DFT results

* CuTaVS4 in Imma: r2SCAN meta-GGA quadrupole coupling size (Ta) 907 MHz, highest NQR line (Ta) 193 MHz, field gradient Vzz (V) 2.23 ×10²¹ V/m², field gradient's asymmetry (V) 0.20, quadrupole coupling size (V) 2.81 MHz, highest NQR line (V) 0.600 MHz
* LiTlIBr in P63mc: r2SCAN+rVV10 field gradient Vzz (Li) -0.054 ×10²¹ V/m², field gradient's asymmetry (Li) 0.00, quadrupole coupling size (Li) 0.052 MHz, highest NQR line (Li) 0.026 MHz, field gradient Vzz (Tl) -2.77 ×10²¹ V/m², field gradient's asymmetry (Tl) 0.00
* AuAgFr2Cl6 in I4/mmm, tetragonal: r2SCAN+rVV10 hole mass (harmonic mean over directions) 0.576 m_e
* Au5Rh3Ta4 in Cm, monoclinic: PET-OMat-S (machine-learned potential) volume 16.7 Å³ per atom
* AgSiBO4 in I-4, tetragonal: HSE06 hybrid DFT calculated least direct gap 4.98 eV, calculated band gap with spin-orbit coupling 4.38 eV
* Zr5S2 in C2/c, monoclinic: r2SCAN meta-GGA absorption of a small sphere in water (400 to 700 nm) 14 μm²/μm³, absorption of a small sphere in water (700 to 1350 nm) 4.4 μm²/μm³
* ThNd2S5 in Pnma, orthorhombic: r2SCAN shifted to the HSE06 gap (remark: 4f levels left out) calculated onset above band gap 0.47 eV, onset of direct absorption at 10 per μm 3.63 eV, direct absorption at 589 nm 0.00 per μm, efficiency of an ideal solar cell 0.5 μm thick by direct absorption 9.3 %
* film of tetragonal Pt2Si(112) on cubic BeS(110): r2SCAN+rVV10 with HSE06 band edges (remark: this method failed a lab check: a barrier's change between two metals on one substrate) electron barrier 1.72 eV, hole barrier 2.36 eV
* bilayer with InOCl on top of Sb2Te3: HSE06 with r2SCAN's spin-orbit shift calculated lower sheet's gap 0.718 eV, calculated upper sheet's gap 4.25 eV
* cubic LuNiSb(110)/cubic GaP(110) junction: r2SCAN+rVV10 work of separation 1.52 J/m², shortest distance across 2.29 Å, interface dipole -0.89 eV
* PtFeBaP2 in F222, orthorhombic, [110] axis strained uniaxially by -1.5%: DFT (PBEsol) net moment 0.00 μB per atom
* K2MnV2O7 in P-421m: r2SCAN+U field gradient Vzz (K) -1.37 ×10²¹ V/m², field gradient's asymmetry (K) 0.02, quadrupole coupling size (K) 2.00 MHz, highest NQR line (K) 0.999 MHz, field gradient Vzz (Mn) 4.77 ×10²¹ V/m², field gradient's asymmetry (Mn) 0.00
* Zn4ZrMg3 in P4/mmm, tetragonal: r2SCAN meta-GGA states at the Fermi level per eV per atom of its element (Zr 4d) 0.86, states at the Fermi level per eV per atom of its element (Zn 3d) 0.008
* BiSn3Au4Ba2 in P-4m2, tetragonal: r2SCAN meta-GGA permittivity at 633 nm (ε1) -4.1, permittivity at 633 nm (ε2) 14
* TeSO5 in P-1, triclinic: r2SCAN+rVV10 elastic constant (C24) 2.1 GPa, elastic constant (C25) -10.0 GPa, elastic constant (C26) 9.9 GPa, elastic constant (C34) 9.7 GPa, elastic constant (C35) -16.1 GPa, elastic constant (C36) -0.1 GPa
* InCdPS in R3m, rhombohedral, Tb(Cd) center, in the growth regime where the defect forms most readily: r2SCAN+rVV10 with HSE06 band edges formation energy with Fermi level at valence band top (charge +1) 0.34 eV, formation energy with Fermi level at valence band top (charge 0) 1.91 eV
* Au4Pd4Ti in I4/mmm, tetragonal: r2SCAN meta-GGA resistivity times mean free path along worst axis 19.4 ×10⁻¹⁶ Ω m²
* Zn6Ni5 in Immm, orthorhombic: r2SCAN meta-GGA states at the Fermi level per eV per atom of its element (Ni 3d) 0.58, states at the Fermi level per eV per atom of its element (Zn 3d) 0.010
* a-Zr–Ti–Hf–O (22.3 at.% Zr, 7 at.% Ti, 4 at.% Hf and 66.7 at.% O): r2SCAN+rVV10 (remark: a learned potential made the glass) harmonic heat capacity (100 K) 0.171 J/(g K), harmonic heat capacity (150 K) 0.271 J/(g K), harmonic heat capacity (200 K) 0.350 J/(g K), harmonic heat capacity (250 K) 0.408 J/(g K), harmonic heat capacity (300 K) 0.451 J/(g K), harmonic heat capacity (400 K) 0.504 J/(g K)
* CeLu3Ru3 in R3m: r2SCAN meta-GGA permittivity at 633 nm (ε1) 6.2, permittivity at 633 nm (ε2) 25
* Ba8IrPt2Ag in P2/m: r2SCAN meta-GGA bulk modulus 22 GPa
* ordered Cs0.6Rb0.4I in C2/m, monoclinic: HSE06 hybrid DFT lattice constant a 17.98 Å, lattice constant b 5.422 Å, lattice constant c 13.30 Å, density 3.546 g/cm³, mean distance to the nearest neighbour 3.791 Å, β of the conventional cell 119.5 °
* tetragonal Ti3Bi4O12: r2SCAN meta-GGA (remark: has imaginary modes) most imaginary phonon frequency -229 cm-1, highest phonon frequency 894 cm-1, highest longitudinal phonon frequency at gamma 834 cm-1
* BaNi2(AsO4)2 in R-3, (0001) surface, ending in half a plane of Ba over O, from the bulk band edges: r2SCAN+U surface ionization energy 5.21 eV
* MoFe4 in I4/m: r2SCAN meta-GGA shear modulus 86.7 GPa, Young's modulus 227 GPa, Poisson ratio 0.31, density 8.58 g/cm³, hydrostatic bulk modulus 198 GPa, universal anisotropy index 0.30
* SnIn3 in Immm, orthorhombic: r2SCAN meta-GGA unscreened plasma energy of free electrons 9.33 eV, least unscreened plasma energy over polarisations 8.05 eV, lowest plasmon 11.51 eV, plasmonic quality −ε1/ε2 at 633 nm 2.1, sunlight absorbed by an opaque piece 10 %, daylight through a 10 nm film 14 %
* Ti2HfRh3 in P4/mmm: HSEsol density of states within about 0.2 eV of the Fermi level 0.561 states/eV per atom
* AuCu6Pt in P4/mmm, tetragonal: r2SCAN meta-GGA plasma frequency 6.29 eV, rms Fermi velocity 9.19 ×10⁵ m/s, resistivity times mean free path 11.9 ×10⁻¹⁶ Ω m², lowest plasma frequency 6.23 eV, highest plasma frequency 6.32 eV, resistivity times mean free path along best axis 11.8 ×10⁻¹⁶ Ω m²
* IrNa2F6 in P-31m, trigonal: HISS calculated band gap 3.28 eV
* I4/mcm CuAl2(101) on Fm-3m ScN(100): r2SCAN+rVV10 (remark: this method failed a lab check: work of separation) work of separation 1.64 J/m²
* BiTi2Hf in P4/mmm, tetragonal: r2SCAN meta-GGA plasma frequency 2.46 eV, rms Fermi velocity 2.44 ×10⁵ m/s, resistivity times mean free path 20.8 ×10⁻¹⁶ Ω m², lowest plasma frequency 2.36 eV, highest plasma frequency 2.65 eV, resistivity times mean free path along best axis 18.4 ×10⁻¹⁶ Ω m²
* HgBaO2 in P6322, hexagonal: r2SCAN meta-GGA energy above hull 48 meV/atom, cohesive energy 3.78 eV/atom, density 7.25 g/cm³, formation energy with spin-orbit coupling -1.743 eV/atom